Al$_{5}$Ru$_{6}$Ta (No. 65) was studied in r2SCAN, where its energy above hull equals 0.0 meV/atom, its cohesive energy equals 6.07 eV/atom, its states at Fermi level equals 0.67 per eV per atom, its unenhanced Sommerfeld coefficient equals 19.1 mJ/(mol K²), its density equals 9.32 g/cm³ and its formation energy with spin-orbit coupling equals -0.760 eV/atom.
Mg30ZnFeO32 (P4/mmm) was studied in r2SCAN+U, where its vibrational entropy (50 K) equals 13 J/(mol K), its vibrational entropy (100 K) equals 96 J/(mol K), its vibrational entropy (200 K) equals 480 J/(mol K), its vibrational entropy (298 K) equals 890 J/(mol K), its vibrational entropy (600 K) equals 1837 J/(mol K) and its vibrational entropy (1000 K) equals 2611 J/(mol K).
GaInLa$_{2}$Te$_{5}$ (No. 36) was studied in r2SCAN+rVV10, where its energy above hull equals 90 meV/atom, its cohesive energy equals 4.11 eV/atom, its states at Fermi level equals 0.13 per eV per atom, its unenhanced Sommerfeld coefficient equals 2.88 mJ/(mol K²), its density equals 6.39 g/cm³ and its formation energy with spin-orbit coupling equals -1.140 eV/atom.
Within PBEsol+DMFT, Ru$_{3}$Ta (No. 221) is found to have an electronic heat capacity coefficient γ of 11.628 mJ/(mol K²).
Pb$_{2}$PtRb (No. 63) was studied in r2SCAN, where its energy above hull equals 0.0 meV/atom, its cohesive energy equals 3.37 eV/atom, its states at Fermi level equals 0.41 per eV per atom, its unenhanced Sommerfeld coefficient equals 3.84 mJ/(mol K²), its density equals 9.47 g/cm³ and its formation energy with spin-orbit coupling equals -0.327 eV/atom.
In experiments on Ca3SiO5 (hatrurite, R3m), the heat capacity is 41.01 cal/(mol K) (298 K). Within r2SCAN, quasi-harmonic to first order, at constant pressure, with the electrons' part, if any, Ca3SiO5 (P63mc) is found to have a heat capacity at constant pressure at 300 K by r2SCAN of 170.1 J/(mol K).
Nb3Mn2Al3 (Immm) was studied in r2SCAN, where its energy above hull equals 66 meV/atom, its cohesive energy equals 4.82 eV/atom, its states at Fermi level equals 0.51 per eV per atom, its unenhanced Sommerfeld coefficient equals 9.60 mJ/(mol K²) and its density equals 6.13 g/cm³.
natisite-type VLi$_{2}$SiO$_{5}$ was studied in r2SCAN+U, where its vibrational entropy (50 K) equals 6.3 J/(mol K), its vibrational entropy (100 K) equals 27.9 J/(mol K), its vibrational entropy (200 K) equals 84.6 J/(mol K), its vibrational entropy (298 K) equals 138.6 J/(mol K), its vibrational entropy (600 K) equals 263.7 J/(mol K) and its vibrational entropy (1000 K) equals 369.9 J/(mol K).
V$_{2}$ThSi$_{2}$C (No. 123) was studied in r2SCAN, where its energy above hull equals 0.0 meV/atom, its cohesive energy equals 6.08 eV/atom, its states at Fermi level equals 0.55 per eV per atom, its unenhanced Sommerfeld coefficient equals 7.68 mJ/(mol K²), its density equals 7.35 g/cm³ and its formation energy with spin-orbit coupling equals -0.708 eV/atom.
Mg$_{2}$LaP$_{2}$ (No. 164) was studied in first-order quasi-harmonic phonons in HSE06 (with r2SCAN's k-mesh correction), where its mean linear thermal expansion at 300 K by HSE06 equals 11.0 10⁻⁶/K, its mean linear thermal expansion from 300 to 1000 K by HSE06 equals 11.9 10⁻⁶/K, its mean Grüneisen parameter at 300 K by HSE06 equals 1.42, its thermal pressure coefficient at 300 K by HSE06 equals 2.41 MPa/K, its Reuss bulk modulus at 300 K by HSE06 equals 71.1 GPa and its heat capacity at constant pressure at 300 K by HSE06 equals 115.5 J/(mol K).
ScGe$_{2}$ (No. 63) was studied in r2SCAN, where its vibrational entropy (50 K) equals 8.1 J/(mol K), its vibrational entropy (100 K) equals 31.8 J/(mol K), its vibrational entropy (200 K) equals 72.0 J/(mol K), its vibrational entropy (298 K) equals 99.3 J/(mol K), its vibrational entropy (600 K) equals 150.0 J/(mol K) and its vibrational entropy (1000 K) equals 187.8 J/(mol K).
Within r2SCAN, Pd$_{3}$Hf$_{2}$Mg (No. 123) is found to have an energy above hull of 40 meV/atom, a cohesive energy of 5.12 eV/atom, a states at Fermi level of 0.66 per eV per atom, an unenhanced Sommerfeld coefficient of 9.30 mJ/(mol K²), a density of 11 g/cm³ and a formation energy with spin-orbit coupling of -0.663 eV/atom.